Task: estimate the r²SCAN result for the (101) surface of GaV20Si4C7 in Cmm2, No. 35.
Answer: γ_surf 2.84 J m-2

Q: What does HSE06+SOC give for Rh2Th in P6_3/mmc, No. 194?
A: The relaxation-time-normalized electrical conductivity of the undoped crystal at 300 K is 74 ×10¹⁸ per Ω m s, the relaxation-time-normalized electrical conductivity of the undoped crystal at 600 K is 79 ×10¹⁸ per Ω m s and the relaxation-time-normalized electrical conductivity of the undoped crystal at 900 K is 85 ×10¹⁸ per Ω m s.

Q: What does HSE06 give for epsilon1-copper germanide in Pmmn, No. 59 (-0.75% equibiaxial strain in (001))?
A: The theoretical band gap is 0.00 eV.

Q: What does HSE06+SOC give for the junction between Cd0.5Zn0.5S and AlP, strained to GaAs0.25P0.75 (110) (remark: this method failed a lab check: barrier for electrons)?
A: The electron barrier from the first layer into the second layer is 0.180 eV.

Task: estimate the r2SCAN+rVV10 result for CsKSiSe3 in C2/m.
Answer: centre of gravity of the occupied Se 4p states with respect to the top of the valence band -1.57 eV

Task: estimate the HSE06 result for BaAl4Se7 in Pmn21.
Answer: theoretical band gap 3.28 eV

Task: estimate the r²SCAN result for C18H12O6Si in P-1, No. 2.
Answer: Eg (r2SCAN, no SOC) 3.23 eV

Q: What does r²SCAN give for Ga7CuLa2 in P4mm, No. 99?
A: The imaginary part of the dielectric constant due to interband transitions at 3 eV is 18 and the imaginary part of the dielectric constant due to interband transitions at 5 eV is 7.4.

Task: estimate the r²SCAN result for AuLa4C in C2/c, No. 15.
Answer: energy width ΔE of the hyperbolic window 0.00 eV and average interband contribution to Im(ε) in the 800–2500 nm range 39

Task: estimate the r2SCAN with HSE06 band edges result for As on Sb's site in half-Heusler VRuSb in F-43m (in the growth that favours it most).
Answer: defect formation energy E^f for a mid-gap Fermi level 0.33 eV

Q: What does r²SCAN give for Pb4Cd2Se5Te in P-3m1 (+1.5% biaxial strain in the (0001) plane, other dimensions held)?
A: The strain energy is 4.663 meV/atom and the average in-plane stress (tensile positive) is 1.718 GPa.

Q: What does HSE06 give for MnSO4F in P-1, No. 2?
A: The maximum absolute site-projected moment within Mn spheres is 3.39 μB.